* Be2CaAs2 (P-3m1, no. 164): the RPA on formation and cohesion (on PBEsol's orbitals) cohesive energy in the random-phase approximation 3.44 eV/atom
* CaYRh2 (P4/mmm): the RPA on formation and cohesion (on PBEsol's orbitals) cohesive energy in the random-phase approximation 4.65 eV/atom, RPA-calculated E_form -0.56 eV/atom